Computed values

hexagonal GaMnPt [P63/mmc]; MACE-MPA-0 (a learned potential that was trained on PBE), at its own relaxed structure and not DFT's; formation energy per atom -0.46 eV/atom
Cu2Y [Imma]; r2SCAN; formation energy per atom -0.24 eV/atom
AuBr6Rb [P-1]; r2SCAN+rVV10; formation energy per atom -0.63 eV/atom
CGe2Si2Sn [I-4m2]; LDA; formation energy per atom 0.42 eV/atom
BaBr8TcTl2 [P2/m]; r2SCAN+rVV10; formation energy per atom -1.13 eV/atom
Cu2InAlSe4 [I-4]; r2SCAN; formation energy per atom -0.65 eV/atom
CrPd6Sn [P4/mmm]; r2SCAN; formation energy per atom -0.31 eV/atom
AgAl4La2Pd3 [P-4m2]; r2SCAN; formation energy per atom -0.76 eV/atom
PrScSi [I4/mmm]; r2SCAN+rVV10; formation energy per atom -0.71 eV/atom
Cl4OsY4 [C2/c]; r2SCAN+rVV10; formation energy per atom -1.79 eV/atom
CoNi [P-3m1]; PBEsol; formation energy per atom 0.00 eV/atom
AsBr5K2 [I4mm]; r2SCAN+rVV10; formation energy per atom -1.21 eV/atom
HfHgNi4 [F-43m]; r2SCAN; formation energy per atom -0.30 eV/atom
O3SnSr [R-3]; r2SCAN+D3(BJ) (remark: doubtful: it includes the strain energy of another functional's geometry); formation energy per atom -2.54 eV/atom
Er2Mg2Ru [I4/mmm]; r2SCAN; formation energy per atom -0.32 eV/atom
Cl4Cs2Fe [I4/mmm]; r2SCAN+U+rVV10; formation energy per atom -1.89 eV/atom